At the r2SCAN level, monoclinic Ba₃Rh₂Hg₂ (space group C2/m, #12) shows an optical reflectivity R at 450 nm of 45 %, an optical reflectivity R at 550 nm of 48 %, an optical reflectivity R at 633 nm of 49 % and an optical reflectivity R at 650 nm of 48 %. At the r2SCAN with spin–orbit coupling level, free carriers (electrons) in monoclinic Hf₃SnO₈ (space group P2, #3) shows a Seebeck coefficient (1e+18 cm⁻³ doping, 600 K) of -609 μV K⁻¹, a Seebeck coefficient (1e+19 cm⁻³ doping, 600 K) of -412 μV K⁻¹, a Seebeck coefficient (1e+20 cm⁻³ doping, 600 K) of -222 μV K⁻¹ and a Seebeck coefficient (1e+21 cm⁻³ doping, 600 K) of -86 μV K⁻¹. At the r2SCAN with spin–orbit coupling level, MnRu5 (space group P-62m) shows a Mn orbital moment for magnetization along the a axis of 0.031 μ_B. At the PET-OMat-S (machine-learned potential) level, orthorhombic LaPdZn₂Al (space group Imm2, #44) shows a lowest zone-center optical phonon frequency (negative if imaginary) of 76.32 1/cm.